DFT results

When Sc$_{2}$RuGe$_{2}$ in P4/mbm is calculated with DFT (r2SCAN), the ΔH$_{f}$ is -0.85 eV per atom.
When HfCu$_{3}$Se$_{2}$S$_{2}$ in Cmm2 is calculated with DFT (r2SCAN), the ΔH$_{f}$ is -0.68 eV per atom.
When ZnTe in F-43m is calculated with vdW-DF3-opt2, the ΔH$_{f}$ is -0.42 eV per atom. Experiment gives it a formation enthalpy of -30 kcal/mol (298 K).
We ran r2SCAN+rVV10 on FeCoRhSbAs$_{4}$ in P2$_{1}$/c and found that its ΔH$_{f}$ is -0.29 eV per atom.
We ran r2SCAN+U on SrLaFeTaO$_{6}$ in Pc and found that its ΔH$_{f}$ is -3.16 eV per atom.
When RhSbAs in P2$_{1}$/c is calculated with DFT (r2SCAN), the ΔH$_{f}$ is -0.56 eV per atom.
When MnFe$_{3}$Si$_{4}$ in R3 is calculated with DFT (r2SCAN) (remark: doubtful: it includes the strain energy of another functional's geometry), the ΔH$_{f}$ is -0.28 eV per atom.
We ran WC on TaV3Si2C2 in P3m1 (remark: doubtful: it includes the strain energy of another functional's geometry) and found that its ΔH$_{f}$ is -0.61 eV per atom.
When Re$_{3}$B in Cmcm is calculated with B3LYP, the ΔH$_{f}$ is -0.18 eV per atom.
We ran r2SCAN+D3(BJ)-ATM on Na$_{3}$VS$_{2}$Se$_{2}$ in Cmm2 and found that its ΔH$_{f}$ is -1.09 eV per atom.
We ran hybrid DFT (HSE06) on Mg$_{2}$SnSiAs$_{4}$ in I-42m (remark: doubtful: it includes the strain energy of another functional's geometry) and found that its ΔH$_{f}$ is -0.37 eV per atom.
We ran DFT (r2SCAN) on La$_{2}$CoGe in P2$_{1}$/m and found that its ΔH$_{f}$ is -0.43 eV per atom.
We ran r2SCAN+rVV10 on Cs$_{2}$RbHoCl$_{6}$ in P2$_{1}$/c and found that its ΔH$_{f}$ is -2.54 eV per atom.
We ran DFT (r2SCAN) on Rh$_{2}$IrTe$_{6}$ in C2/m and found that its ΔH$_{f}$ is -0.43 eV per atom.
When In$_{5}$P$_{3}$S$_{3}$ in Pmm2 is calculated with r2SCAN+rVV10, the ΔH$_{f}$ is -0.50 eV per atom.
When RaBe$_{2}$As$_{2}$ in I4/mmm is calculated with DFT (r2SCAN), the ΔH$_{f}$ is -0.71 eV per atom.
When Gd$_{6}$NiTe$_{2}$ in P-62m is calculated with DFT (PBEsol), the ΔH$_{f}$ is -0.76 eV per atom.
We ran DFT (r2SCAN) on Sr$_{2}$InReO$_{6}$ in P2$_{1}$/c and found that its ΔH$_{f}$ is -2.39 eV per atom.
When Ag$_{3}$SiTe$_{4}$ in I-42m is calculated with r2SCAN+rVV10, the ΔH$_{f}$ is -0.05 eV per atom.
When AgAuO2 in Pmmm is calculated with DFT (r2SCAN), the ΔH$_{f}$ is -0.16 eV per atom.
We ran MACE-MPA-0 (machine-learned potential) on AuNiCo$_{6}$In$_{4}$ in P3m1 and found that its ΔH$_{f}$ is 0.19 eV per atom.
When K$_{2}$Cd(CN)$_{4}$ in Fd-3m is calculated with MS2, the ΔH$_{f}$ is -0.04 eV per atom.
When TlMoBr$_{6}$ in P-1 is calculated with r2SCAN+U+rVV10, the ΔH$_{f}$ is -0.68 eV per atom.
We ran MS2 on MgAl$_{2}$Se$_{4}$ in P-42m (remark: doubtful: it includes the strain energy of another functional's geometry) and found that its ΔH$_{f}$ is -1.07 eV per atom.